Simulation summary

Q: What does r2SCAN give for the (0001) surface of GeO<sub>6</sub>SrW (#149) (terminated by half a plane of Sr over 3 O)?
A: The tensile surface stress averaged over directions is -1.2 N/m.

Q: What does r2SCAN give for the (10-10) surface of NiPt<sub>3</sub> (#194) (terminated by NiPt over 2 Pt)?
A: The tensile surface stress averaged over directions is 2.6 N/m.

Task: estimate the r2SCAN result for the (01-12) surface of Bi<sub>2</sub>Ti<sub>3</sub> (#166) (terminated by Bi over Ti).
Answer: tensile surface stress averaged over directions 0.4 N/m

Q: What does r2SCAN give for the (110) surface of Fe<sub>5</sub>Ga (#65) (terminated by half a plane of Ga over Fe)?
A: The tensile surface stress averaged over directions is 2.8 N/m.